Computed values

According to vdW-DF3-opt1, AlGa2InAs2P2 [P2] has a ΔE_mix vs. P-42m InGa2AlP4 and P-42m InGa2AlAs4 of 7.498 meV atom⁻¹.
At the r²SCAN+rVV10 with HSE06 band edges level, a hydrogen vacancy defect (VH) in NaBr·2H2O [P21/c] (4e position (0.37, 0.51, 0.24), grown under conditions most conducive to this defect) shows a midgap formation energy of 1.14 eV.
According to rev-vdW-DF2, SnVZrSe6 [P3m1] has a density of 5.706 g/cc, an average nearest-neighbour interatomic distance of 2.650 Å, a cell length a of 3.706 Å, a lattice parameter c of 17.97 Å and a mean bond length between the V site and its 6 nearest neighbours of 2.562 Å.
According to r²SCANh, NiIn8As7S32 [C2] has a calculated electronic band gap of 1.09 eV.
According to DFT-r2SCAN, Fe8VZr3 [R3m] has an average Bader volume of Zr of 14.2 Å^3, an average Bader volume of V of 13.0 Å^3 and an average Bader volume of Fe of 14.6 Å^3.
At the r²SCAN with HSE06 band edges level, an indium-on-zinc antisite defect (InZn) in InZn2AgS4 [I-42m] (at the defect's most favorable μ limit) shows a midgap formation energy of -0.03 eV.
According to DFT-r2SCAN, Al5AuRh4 [P4/mmm] has an elastic shear modulus of 89.2 GPa, an elastic modulus (E) of 232 GPa, a Poisson's ratio (μ) of 0.30, a density of 8.96 g/cc, a bulk modulus (K) of 194 GPa and a universal anisotropy index A^U of 0.12.
At the DFT-r2SCAN level, RuWTi2 [P4/mmm] shows an average Bader volume of Ti of 9.5 Å^3, an average Bader volume of W of 21.4 Å^3 and an average Bader volume of Ru of 20.1 Å^3.
At the DFT-r2SCAN level, CuPd4Ni [P4/mmm] shows a normalized volume derivative of the magnetic moment, (V/M)(dM/dV) of 0.20 and a bulk modulus (K) of 182 GPa.
At the DFT-r2SCAN level, Sc2La2Ge2C [I4/mmm] shows a plasma frequency of 1.20 eV, a root-mean-square Fermi velocity of 4.10 ×10⁵ m/s, a ρ0 × λ of 150 ×10⁻¹⁶ Ω m², a minimum unscreened plasma frequency of 1.10 eV, a highest plasma frequency ωp in any direction of 1.25 eV and an electrical resistivity times electron mean free path (ρ·λ) for transport along the best axis of 143 ×10⁻¹⁶ Ω m².
At the DFT-r2SCAN level, PtRhCr [C2/m] shows an elastic constant C46 of 15.7 GPa.
At the DFT-PBEsol level, SnNiAg2S4 [I-4] shows a density of 5.116 g/cc, an average nearest-neighbour interatomic distance of 2.290 Å, a cell length a of 5.591 Å, a lattice parameter c of 10.83 Å and a mean bond length between the Ni site and its 4 nearest neighbours of 2.179 Å.
According to DFT-r2SCAN, SrLa2B18 [P4/mmm] has a plasma frequency of 4.43 eV, a root-mean-square Fermi velocity of 9.16 ×10⁵ m/s, a ρ0 × λ of 23.1 ×10⁻¹⁶ Ω m², a minimum unscreened plasma frequency of 3.60 eV, a highest plasma frequency ωp in any direction of 4.80 eV and an electrical resistivity times electron mean free path (ρ·λ) for transport along the best axis of 19.9 ×10⁻¹⁶ Ω m².
According to r²SCAN with HSE06 band edges, In on Y's site in YInO3 [P63cm] (site 4b at 1/3 2/3 0.04, in the growth that favours it most) has a midgap formation energy of 0.66 eV.
At the r²SCAN+rVV10 level, Bi2Ba6PS [P21/c] shows a Bi-site Vzz of -12.1 ×10²¹ V/m², a quadrupole asymmetry parameter for bismuth of 0.47, a magnitude of e²qQ/h at the Bi site of 123 MHz, a highest NQR transition frequency for Bi of 20.2 MHz, a P-site Vzz of -1.39 ×10²¹ V/m² and a quadrupole asymmetry parameter for phosphorus of 0.91.
At the DFT-HSE06 level, the titanium-fluorine pair (TiSi–FC) in 4H-SiC shows a binding energy (Fermi energy at the valence band edge, energy cost of separating the pair) of 0.75 eV, a binding energy (Fermi energy at mid-gap, energy cost of separating the pair) of 0.89 eV, a binding energy (Fermi energy at the conduction band edge, energy cost of separating the pair) of 2.16 eV and a binding energy (neutral defects, energy cost of separating the pair) of 1.80 eV.